According to r²SCAN+U, NiRaF4 (Cmc21) has a volume of 14.9 Å3/atom.